r2SCAN+rVV10 gives Y6As2Te3Se (C2/m) a 44 component of the elastic stiffness tensor in Voigt notation of 77.8 GPa, a 55 component of the elastic stiffness tensor in Voigt notation of 39.2 GPa, a 66 component of the elastic stiffness tensor in Voigt notation of 32.4 GPa, a 15 component of the elastic stiffness tensor in Voigt notation of 20.2 GPa, a 25 component of the elastic stiffness tensor in Voigt notation of -11.9 GPa and a 35 component of the elastic stiffness tensor in Voigt notation of -9.6 GPa.

r2SCAN+U+rVV10 predicts that Cs3W2Cl9 (P6_3/mmc) has a net magnetic moment μ of 0.0 μ_B/atom.

HSE06 gives Lu2Co3NiSi4 (Ibam) (Ibam order with 50% unlike pairs) a calculated electronic band gap of 0.0 eV.

r2SCAN gives Zr2IrAu (P4/mmm) a bulk resistivity times mean free path along the axis where the product is largest of 24.2 ×10⁻¹⁶ Ω m² and a spin polarization P of the electric current of 3 %.

r2SCAN+rVV10 predicts that CaAg2BiSb (P4/nmm) has a density of states at the Fermi energy including spin-orbit interaction of 0.22 per eV per atom.

r2SCAN+rVV10 with HSE06 band edges gives a Sb-for-Te substitution in BiGaTe (Cm) (at (0.25, 0, 0.68), Wyckoff 2a) a charge-state transition level (0/−) referenced to the VBM of 0.19 eV and a charge-state transition level (0/−) under the CBM of 1.31 eV.

EAM (force field) gives Co2PtNi (P4/mmm) ((001) plane strained biaxially by -2.4%, remaining dimensions unchanged) an E_strain of 18.66 meV atom⁻¹ and a direction-averaged in-plane stress σ_ip (positive for tension) of -11.30 GPa.

Boltzmann equation in r2SCAN predicts that Sn5W8O22 (P6_3/m) has a fraction of the phonon thermal conductivity carried by interband tunneling at room temperature (r2SCAN BTE) of 8.80 %, a ratio of κ_L in the most conductive direction to that in the least conductive at room temperature (Boltzmann transport, r²SCAN) of 1.49, a minimum principal component of κ_ph(300 K) from the BTE at the r²SCAN level of 2.76 W m⁻¹ K⁻¹, a mean ratio of phonon line width to phonon frequency at room temperature (DFT-BTE, r2SCAN) of 1.62 % and an average lattice thermal conductivity at room temperature (r2SCAN) of 3.66 W m⁻¹ K⁻¹.

r2SCAN predicts that BaMg2PtAg (I4mm) has a barium 5p occupation number per atom of 6.0, an occupied Ba 5p band center relative to the Fermi level of -13.79 eV, a platinum 5d occupation number per atom of 9.5, an occupied Pt 5d band center relative to the Fermi level of -2.99 eV, a silver 4d occupation number per atom of 9.9 and an occupied Ag 4d band center relative to the Fermi level of -5.26 eV.

r2SCAN predicts that the (001) surface of Mo2As3 (C2/m) (ending in MoAs over As) has a surface energy σ of 1.5 J/m².

r2SCAN+rVV10 gives amorphous As32Ge24Te44 (remark: a learned potential made the glass) a harmonic specific heat at 500 K of 0.252 kJ/(kg K) and a harmonic specific heat at 600 K of 0.253 kJ/(kg K).

optPBE-vdW predicts that SrAs (C2/m) (remark: doubtful: the average over energy may be far from the value at the Fermi level itself, and can even change the other way) has a N(E) within ~0.2 eV of E_F of 0.612 states/eV per atom.

PBEsol predicts that Ba2BiI (R-3m) has a directional harmonic mean hole mass ⟨1/m_h*⟩⁻¹ of 0.449 mₑ, a G_VRH of 12.12 GPa, a Hill-averaged Young's modulus of 30.60 GPa, an elastic constant C11 of 41.46 GPa and an elastic constant C12 of 13.53 GPa.

r2SCAN gives CsNaSeO4 (P6_3) an electron eff. mass (ab plane) of 0.56 mₑ and an effective mass of electrons along the crystallographic c axis of 0.57 mₑ.

r2SCAN gives Hf3Zr2Nb3N8 (Im-3m) a net magnetic moment μ of 0.0 μ_B/atom.

TASK gives CuAl3As2Se2 (P-4m2) a calculated difference between the minimum direct gap and the fundamental gap with the TASK functional of 0.00 eV.

r2SCAN predicts that the (105) facet of Fe4Ni5 (I4/mmm) has a surface energy σ of 2.5 J/m².

r2SCAN predicts that ZnGaAlSe4 (I-4) (at a temperature of 600 K) has a phononic part of the thermal conductivity of 4.3 W m⁻¹ K⁻¹, a lattice thermal conductivity κ_l in the absence of isotopic disorder of 4.4 W m⁻¹ K⁻¹, a lattice contribution to the thermal conductivity with 100 nm grains of 2.7 W m⁻¹ K⁻¹, a phononic thermal diffusivity of 2.6 mm²/s, a C_V per unit volume of 1.69 MJ/(m³ K) and an anharmonic phonon linewidth as a percentage of phonon frequency (weighted by heat capacity) of 1.9.

PBEsol gives ZrAl3-type Pd3In (I4/mmm) ((001) plane strained biaxially by +1%, remaining dimensions unchanged) an E_strain of 3.331 meV atom⁻¹ and a direction-averaged in-plane stress σ_ip (positive for tension) of 3.382 GPa.

PBEsol predicts that inverse Heusler Mn2FeAl (F-43m) (remark: doubtful) has a lowest Γ-point phonon frequency excluding acoustic modes (imaginary reported as negative) of 198.0 cm-1.

r2SCAN predicts that Zn2SiO5 (Imm2) has a √⟨u_a²⟩ of Zn at 298 K of 0.091 Å, a √⟨u_b²⟩ of Zn at 298 K of 0.091 Å, a u_rms,∥c(Zn, 298 K) of 0.093 Å, a √⟨u_a²⟩ of Si at 298 K of 0.082 Å, a √⟨u_b²⟩ of Si at 298 K of 0.075 Å and a u_rms,∥c(Si, 298 K) of 0.076 Å.

r2SCAN+rVV10 with HSE06 band edges predicts that a Br-for-Se substitution in K3NbSe4 (Pnma) (Wyckoff 8d, x = 0.17, y = 0.57, z = 0.95, optimal growth conditions for forming this defect) (remark: further charges may be stable) has a defect formation enthalpy with the Fermi energy at midgap of 1.16 eV.

r2SCAN+rVV10 predicts that AsTeCl (P6_3mc) has a mass per unit volume of 4.88 g cm⁻³, an energy above the convex hull of competing phases of 1 meV atom⁻¹ and a crystal binding energy relative to isolated atoms of 2.70 eV/atom.

r2SCAN predicts that Y3Zn3Si2 (Cmcm) has a mean atomic volume of 21 Å3/atom.

PBEsol predicts that Al2BAs3 (I-4m2) has a lowest Γ-point phonon frequency excluding acoustic modes (imaginary reported as negative) of 80.23 cm-1, a directionally averaged lattice thermal conductivity κ_L at room temperature of 38.10 W m⁻¹ K⁻¹, a lattice thermal conductivity perpendicular to the c axis at room temperature of 43.55 W m⁻¹ K⁻¹ and a Tr(κ_L)/3 at room temperature with zero isotopic mass variance of 38.47 W m⁻¹ K⁻¹.

r2SCAN + spin-orbit coupling predicts that AuIrSe2 (R-3m) (remark: The undoped crystal's own electrons and holes change the coefficient by 10 μV/K or more up to 10¹⁸ per cm³ at 600 K and up to 10¹⁹ at 900 K, and the second set's often at heavier doping and lower temperature too. Those values, of which some even have their sign reversed, hang on the gap, and on giving electrons and holes the same relaxation time. r2SCAN usually makes a gap too narrow. HSE06 gives these bands a gap of 1.40 eV) has a conductivity-to-relaxation-time ratio (undoped, a direction, 600 K) of 0.0082 ×10¹⁸ per Ω m s, a conductivity-to-relaxation-time ratio (undoped, a direction, 900 K) of 0.17 ×10¹⁸ per Ω m s, a relaxation-time-normalized electrical conductivity of the undoped crystal parallel to the c axis at 600 K of 0.013 ×10¹⁸ per Ω m s and a relaxation-time-normalized electrical conductivity of the undoped crystal parallel to the c axis at 900 K of 0.28 ×10¹⁸ per Ω m s.

r2SCAN+rVV10 predicts that amorphous Si0.73Al0.27OxNy (N/(N+O) = 0.2) (remark: a learned potential made the glass) has a dens. of 2.61 g cm⁻³.

r2SCAN gives HfZrSi2O8 (I-4m2) (at a temperature of 600 K) a cubic force at classical thermal amplitudes (% of harmonic) of 17, a four-phonon scattering as a percentage of all scattering of heat-carrying phonons of 7 and a Wigner coherence term as a percentage of total κ_L of 7.

r2SCAN + spin-orbit coupling gives free carriers (electrons) in double perovskite Ba2DySbO6 a thermoelectric power at 600 K and a carrier density of 1e+18 cm⁻³ of -479 μV/K, a thermoelectric power at 600 K and a carrier density of 1e+19 cm⁻³ of -286 μV/K, a thermoelectric power at 600 K and a carrier density of 1e+20 cm⁻³ of -138 μV/K and a thermoelectric power at 600 K and a carrier density of 1e+21 cm⁻³ of -72 μV/K.

r2SCAN gives ordered Rh2As0.5P0.5 (P4/mmm) a formation enthalpy of -0.7 eV/atom.

r2SCAN gives Sc2HfPt2 (P4/mbm) a DOS at the Fermi level of 0.87 per eV per atom.

r2SCAN+rVV10 shifted to the HSE06 gap predicts that SrSnS2 (Pmn2_1) has a refractive index n_a at 589 nm of 3.58, a b-axis refractive index at 589 nm of 3.03 and a n (E ∥ c, λ = 589 nm) of 3.43.